Computed values

formula  space group  system  method  remark  result  experiment
Al2GeO5  Cmcm  -  r²SCAN  -  root mean square displacement (RMSD) of Al along the crystallographic a axis at 298 K 0.057 Å; rms vibrational amplitude of Al in the b direction at 298 K 0.062 Å; rms displacement of Al along c at 298 K 0.065 Å; root mean square displacement (RMSD) of Ge along the crystallographic a axis at 298 K 0.055 Å; rms vibrational amplitude of Ge in the b direction at 298 K 0.057 Å; rms displacement of Ge along c at 298 K 0.053 Å  -
CdGaAsS  R3m  Li on Cd's site  r2SCAN with HSE06 band edges  further charges may be stable  E(0/−1) - E_VBM 0.22 eV; E_CBM - E(0/−1) 1.17 eV  -
YScS₃  Pnma, orthorhombic  (121) surface, another termination  r2SCAN+rVV10  -  surface energy per unit area 0.97 J m⁻²  -
fergusonite YNbO4  C2/c  holes  r2SCAN + spin-orbit coupling  -  maximum S²σ/τ at room temperature for abs(S) ≥ 100 μV/K 9.8 ×10¹⁰ W/(m K² s)  -
Hf3Ir2In3  P-62m  -  r²SCAN  -  average QTAIM charge of Hf 1.63 e; average QTAIM charge of Ir -1.97 e; average QTAIM charge of In -0.31 e  -
In2AlSb3  I-4m2  -  HSE06 + spin-orbit coupling  -  undoped a-axis Seebeck coefficient at 600 K -442 uV/K; undoped a-axis Seebeck coefficient at 900 K -316 uV/K; Seebeck coefficient along c at zero doping and T = 600 K -417 uV/K; Seebeck coefficient along c at zero doping and T = 900 K -280 uV/K  -
sulfur trioxide  P4̄2₁c, tetragonal  P = 3 GPa  HSE06+D3(BJ)  -  calculated Eg (direct) 7.694 eV  -
potassium metatitanate  Cmcm, orthorhombic  (112) surface  r2SCAN+rVV10  -  surface energy per unit area 0.75 J m⁻²  -
Nb₂RuPd₆  C2/m, monoclinic  -  r²SCAN  -  unscreened Drude plasma frequency ħω_p 3.47 eV; smallest principal value of unscreened ħω_p 3.21 eV; ħω of the lowest plasmon 9.50 eV; solar absorptance of an opaque sample 36 %; luminous transmittance of a 10 nm thick film 13 %; spectral width of the indefinite-permittivity range 0.00 eV  -
CaZnGe₂N₄  I4̄, tetragonal  -  r²SCAN  -  hole eff. mass (ab plane) 2.6 m₀; hole eff. mass (c direction) 2.8 m₀  -
K2ThSeS2  C2/m  Pr on Th's site, in the growth that favours it most  r2SCAN+rVV10 with HSE06 band edges  -  energy of formation for net charge +1 with the electron chemical potential at the VBM 0.65 eV; energy of formation for net charge 0 with the electron chemical potential at the VBM 0.99 eV; energy of formation for net charge -1 with the electron chemical potential at the VBM 1.90 eV  -
Ba₃BiP  Pnma, orthorhombic  -  HSE  -  calculated Eg^dir 1.24 eV; calculated band gap in the presence of spin-orbit coupling 1.06 eV; calculated lowest direct energy gap with spin–orbit effects 1.06 eV  -
BaGa4Se7  Pc  -  HSEsol  -  E_f -1.02 eV per atom  -
Sc₆CoBi₂  P6̄2m, hexagonal  -  r²SCAN  -  electronic density of states at the Fermi level N(EF) 0.60 per eV per atom  -
Hf2Ga3  Fdd2  dilute Si solute  r²SCAN  it replaces Ga; with a chemical potential of -0.39 eV for the replaced atom  heat of solution with respect to the pure elemental solute -0.60 eV  -
Zr₂TaNbGe₂  Immm, orthorhombic  biaxial ε∥ = +2.4%, (001) plane  r²SCAN  -  unit-cell edge length a 3.939 Å; b lattice parameter 3.985 Å; cell parameter along the c axis 14.74 Å; D_calc 8.635 g/cm³; nearest-neighbor distance averaged over all atoms 2.803 Å; minimum distance from Zr to its nearest neighbors 2.815 Å  -
Mg₄Ir₇Ge₆  Im3̄m, cubic  -  r²SCAN  -  electronic density of states at the Fermi level N(EF) 0.40 per eV per atom  -
HfIrPdGa  I4̄m2, tetragonal  -  r²SCAN  -  N(EF) including spin-orbit coupling 0.16 per eV per atom  -
Na₃CuH₄  Pmn2₁, orthorhombic  -  HSE  -  calculated bandgap 3.22 eV  -
magnesium oxide  Ibam, orthorhombic  -  HSE  -  calculated bandgap 4.75 eV  MgO (cubic, Fm-3m): band gap 7.5 eV
BaLaCuS₃  Pnma, orthorhombic  -  HSE  -  calculated bandgap 1.90 eV  -
Co₂Rh₂Ir₃  C2/m, monoclinic  -  r²SCAN  -  electric field gradient (EFG) Vzz at cobalt nuclei -1.80 ×10²¹ V/m²; Co quadrupolar coupling magnitude 18.2 MHz; highest Co NQR frequency 3.81 MHz; electric field gradient (EFG) Vzz at rhodium nuclei -0.99 ×10²¹ V/m²; EFG asymmetry parameter η at the Rh site 0.03  -
chalcopyrite BeSnP₂  -  Cr on the Sn site (CrSn)  r2SCAN with HSE06 band edges  further charges may be stable  E(0/−1) - E_VBM 0.89 eV; E_CBM - E(0/−1) 0.75 eV  -
CuMg₂GaSe₄  I4̄2m, tetragonal  -  r²SCAN  -  average Cu vibrational frequency ωav 105 cm-1; average Mg vibrational frequency ωav 254 cm-1; average Ga vibrational frequency ωav 173 cm-1; average Se vibrational frequency ωav 148 cm-1  -
Zn₅Te₄S  Imm2, orthorhombic  F on the S site (FS)  r2SCAN+rVV10 with HSE06 band edges  -  E(+1/−1) - E_VBM 1.06 eV; E_CBM - E(+1/−1) 0.90 eV  -
AlRhF₆  R32, rhombohedral  -  r²SCAN  -  average volume per atom 11.1 Å³/atom  -
Ca₂MgTe₂S  Immm, orthorhombic  -  WC  -  min. optical phonon freq. at Γ (imag. as negative) -133.8 cm-1  -
TlHgAsS₃  Cmce, orthorhombic  -  r2SCAN+rVV10  -  root mean square displacement (RMSD) of Tl along the crystallographic a axis at 298 K 0.184 Å; rms vibrational amplitude of Tl in the b direction at 298 K 0.155 Å; rms displacement of Tl along c at 298 K 0.182 Å; root mean square displacement (RMSD) of Hg along the crystallographic a axis at 298 K 0.175 Å; rms vibrational amplitude of Hg in the b direction at 298 K 0.195 Å; rms displacement of Hg along c at 298 K 0.151 Å  -
BaPdInAl₂  I4mm, tetragonal  -  SevenNet-l3i5 (machine-learned potential)  -  min. optical phonon freq. at Γ (imag. as negative) 44.91 cm-1  -
Cs4P2Se6·4H2O  Pnnm  -  HSE  -  calculated bandgap 2.73 eV  -
Rb₂CdZn₂O₄  C2/m, monoclinic  -  DFT-LDA  -  effective mass of electrons 0.30 m₀  -
Ga2Se2S  Cc  at 300 K  r²SCAN  -  cutoff frequency for 50% of the phonon heat transport in 100 nm grains 51 cm-1; cutoff frequency for 90% of the phonon heat transport in 100 nm grains 96 cm-1  -